{"compound": "Ni5PdCu2", "space_group": "No. 139", "method": "EAM (force field)", "cell volume V [Å³]": 186.8, "number of formula units Z": 2, "volume per atom [Å³]": 11.67}
{"compound": "CsIrZnH6", "space_group": "No. 149", "method": "r²SCAN", "cell volume V [Å³]": 121.6, "number of formula units Z": 1}
{"compound": "W2Mo2S3Te5", "space_group": "No. 6", "method": "rev-vdW-DF2", "cell volume V (12 atoms) [Å³]": 269.7, "volume per atom [Å³]": 22.47}
{"compound": "RbCuGaF6", "space_group": "No. 5", "method": "r²SCAN", "cell volume V (18 atoms) [Å³]": 291.2}
{"compound": "Ru2Ga3", "space_group": "No. 139", "method": "HISS", "cell volume V [Å³]": 135.1, "number of formula units Z": 2}
{"compound": "CaMg3La2Ir4", "space_group": "No. 21", "method": "LDA", "cell volume V (Z = 2) [Å³]": 408.2}
{"compound": "FeNi3Pt4", "space_group": "No. 139", "method": "r²SCAN", "cell volume V [Å³]": 213.0, "number of atoms in the cell": 16}
{"compound": "MgGe2TiTe5", "space_group": "No. 156", "method": "LDA", "cell volume V (9 atoms) [Å³]": 236.9}
{"compound": "Li2YS3", "space_group": "No. 2", "method": "r²SCAN", "cell volume V (12 atoms) [Å³]": 237.8, "volume per atom [Å³]": 19.82}
{"compound": "Rb2CsTcO4", "space_group": "No. 82", "method": "MACE-MPA-0 (machine-learned potential)", "cell volume V [Å³]": 375.5, "number of atoms in the cell": 16}
{"compound": "Ba5Ca", "space_group": "No. 189", "method": "GGA-PBEsol", "cell volume V [Å³]": 326.3, "number of atoms in the cell": 6}
{"compound": "K2CaI4", "space_group": "No. 55", "method": "r²SCAN", "cell volume V (14 atoms) [Å³]": 608.7}
{"compound": "Ag6TcF12", "space_group": "No. 148", "method": "r²SCAN", "cell volume V (hexagonal axes, 57 atoms) [Å³]": 856.7, "volume per atom [Å³]": 15.03}
{"compound": "Pb2GeSi5", "space_group": "Cmm2", "method": "LDA", "cell volume V [Å³]": 390.4, "number of formula units Z": 2, "volume per atom [Å³]": 24.40}
{"compound": "TaO2", "space_group": "P21/c", "method": "GGA-PBEsol", "cell volume V (12 atoms) [Å³]": 138.2, "volume per atom [Å³]": 11.51}
{"compound": "Pb7GeO16", "space_group": "No. 71", "method": "r²SCAN", "cell volume V [Å³]": 646.1, "number of atoms in the cell": 48}
{"compound": "RbYCdSe3", "space_group": "No. 63", "method": "r²SCAN", "cell volume V (24 atoms) [Å³]": 730.3}
{"compound": "Nb4InGaC2", "space_group": "No. 187", "method": "LDA", "cell volume V [Å³]": 117.6, "number of formula units Z": 1}
{"compound": "Cr6Ga3CN2", "space_group": "No. 63", "method": "r²SCAN", "cell volume V (Z = 4) [Å³]": 558.7, "volume per atom [Å³]": 11.64}
{"compound": "Ca5GeSi2", "space_group": "No. 140", "method": "r²SCAN", "cell volume V (Z = 4) [Å³]": 865.9}
{"compound": "NdPd2Ge2", "space_group": "No. 139", "method": "r²SCAN", "cell volume V (10 atoms) [Å³]": 190.0}
{"compound": "CO2", "space_group": "No. 136", "method": "PET-OMat-S (machine-learned potential)", "remark": "doubtful: it relaxed to a cell whose proportions differ from the given one's by over 8%", "cell volume V (Z = 2) [Å³]": 64.86}
{"compound": "Li2MgTl", "space_group": "No. 225", "method": "r²SCAN", "cell volume V (Z = 4) [Å³]": 301.4}
{"compound": "Cs2Pt", "space_group": "No. 194", "method": "r2SCAN+rVV10", "cell volume V [Å³]": 216.2, "number of formula units Z": 2}
{"compound": "MgAl2Te4", "space_group": "I-4", "method": "N12", "cell volume V [Å³]": 446.6, "number of formula units Z": 2}
{"compound": "ScBN2", "space_group": "R3", "method": "r2SCAN+D3(BJ)", "cell volume V (hexagonal axes, Z = 9) [Å³]": 419.4, "volume per atom [Å³]": 11.65}
{"compound": "Mg2TiGeO6", "space_group": "No. 146", "method": "rigid-ion Morse (force field)", "cell volume V (hexagonal axes) [Å³]": 307.3, "number of formula units Z": 3}
{"compound": "Zr5Si3B", "space_group": "No. 193", "method": "r²SCAN", "cell volume V [Å³]": 315.7, "number of atoms in the cell": 18}
{"compound": "SrLaZn2Si2", "space_group": "No. 12", "method": "GGA-PBEsol", "cell volume V [Å³]": 268.9, "number of atoms in the cell": 12}
{"compound": "Ac4Mg3Ir2", "space_group": "No. 10", "method": "r2SCAN+rVV10", "cell volume V (Z = 1) [Å³]": 294.7, "volume per atom [Å³]": 32.74}
{"compound": "Tl3Ga3Se5Te", "space_group": "No. 8", "method": "SevenNet-0+D3(BJ) (machine-learned potential)", "cell volume V (24 atoms) [Å³]": 685.5, "volume per atom [Å³]": 28.56}
{"compound": "LuBeGe", "space_group": "No. 187", "method": "r2SCAN+rVV10", "cell volume V [Å³]": 49.95, "number of atoms in the cell": 3}